Compound  Space group  System  Functional  Remark  Result
ordered LaSb₀.₇₅As₀.₂₅  Cmmm  -  HSE06  -  bandgap calculated with spin–orbit coupling (SOC) 0.00 eV
K₂Cu₂HfTe₄  C2/m  -  HSE06  -  bandgap calculated with spin–orbit coupling (SOC) 0.00 eV
Pd₆Au₃Te  P2₁/m  -  r²SCAN  -  bandgap calculated with spin–orbit coupling (SOC) 0.00 eV
Ca₂AuGa₇  P4̄m2  -  r²SCAN  -  bandgap calculated with spin–orbit coupling (SOC) 0.00 eV
TlPd₂F₈  C2/c  -  r²SCAN  -  bandgap calculated with spin–orbit coupling (SOC) 0.00 eV
Ag₃Au₅  P1̄  -  r²SCAN  -  bandgap calculated with spin–orbit coupling (SOC) 0.00 eV
La₈Ru₃Ir₂  C2/m  -  r²SCAN  -  bandgap calculated with spin–orbit coupling (SOC) 0.00 eV
MgₓZn₁₋ₓSiP₂ (x = 0.125)  I4̄2d  random solid solution  HSE06  -  bandgap calculated with spin–orbit coupling (SOC) 2.00 eV; theoretical band gap bowing parameter -0.09 eV
Ca₃Pd₄Bi₂  C2/m  -  r²SCAN  -  bandgap calculated with spin–orbit coupling (SOC) 0.00 eV
Sr₂Pd₃PtSb₄  P4̄m2  -  HSE06  -  bandgap calculated with spin–orbit coupling (SOC) 0.00 eV
SrPdBi  P6̄m2  -  r2SCAN+rVV10  -  bandgap calculated with spin–orbit coupling (SOC) 0.00 eV
MnPa₄O₁₀  I4/m  -  r²SCAN  -  bandgap calculated with spin–orbit coupling (SOC) 0.00 eV
Y2TiTaSi2  P-4m2  -  r²SCAN  -  bandgap calculated with spin–orbit coupling (SOC) 0.00 eV
BiAlSe₂  C2/c  -  HSE06  -  bandgap calculated with spin–orbit coupling (SOC) 0.00 eV
Si₂.₆₁₁Te₀.₃₈₉N₄  P6₃/m  random solid solution  HSE06  The cell didn't keep the structure that is given, since its atoms moved up to 1.3 Å from their sites, so its values are those of a distorted form  bandgap calculated with spin–orbit coupling (SOC) 2.19 eV
PtTe₂Br  C2/m  -  r2SCAN+rVV10  -  bandgap calculated with spin–orbit coupling (SOC) 0.00 eV
Au₁₃Ga₅  Pm  -  r²SCAN  -  bandgap calculated with spin–orbit coupling (SOC) 0.00 eV
SrAgSnTe₃  P2₁/m  -  HSE06  -  bandgap calculated with spin–orbit coupling (SOC) 0.00 eV
Sc₂Hf₄Sn₃N₃  C2/c  -  r²SCAN  -  bandgap calculated with spin–orbit coupling (SOC) 0.00 eV
SrLa₄AcGa₅HfO₁₈  P3  -  HSE06  -  bandgap calculated with spin–orbit coupling (SOC) 5.54 eV
Ca₆Ag₂AuN  P2₁/c  -  r²SCAN  -  bandgap calculated with spin–orbit coupling (SOC) 0.00 eV
Ni₂PtGe  P4/mmm  -  r²SCAN  -  bandgap calculated with spin–orbit coupling (SOC) 0.00 eV
BaSiₓGe₁₋ₓO₃ (x = 0.5)  P2₁2₁2₁  random solid solution  HSE06  -  bandgap calculated with spin–orbit coupling (SOC) 5.76 eV; theoretical minimum direct band gap 5.92 eV; theoretical band gap bowing parameter 0.72 eV
IrSnBi  F4̄3m  -  r²SCAN  -  bandgap calculated with spin–orbit coupling (SOC) 0.00 eV
ordered Hf₀.₇₅Ti₀.₂₅Fe₂  R3m  -  r²SCAN  -  bandgap calculated with spin–orbit coupling (SOC) 0.00 eV
HfZrCS  P6₃mc  -  r²SCAN  -  bandgap calculated with spin–orbit coupling (SOC) 0.00 eV
AgAu4Bi  P6/mmm  -  HSE06  -  bandgap calculated with spin–orbit coupling (SOC) 0.00 eV
AuHfN  R3̄m  -  r²SCAN  -  bandgap calculated with spin–orbit coupling (SOC) 0.00 eV
Pd₃Sn₂S₂  I2₁3  -  HSE06  -  bandgap calculated with spin–orbit coupling (SOC) 0.00 eV
La₂Rh₃Bi₂  I2₁3  -  r²SCAN  -  bandgap calculated with spin–orbit coupling (SOC) 0.00 eV
ScTaMn₄  R3m  -  r²SCAN  -  bandgap calculated with spin–orbit coupling (SOC) 0.00 eV
Nb3AuSn  P21/m  -  r²SCAN  -  bandgap calculated with spin–orbit coupling (SOC) 0.00 eV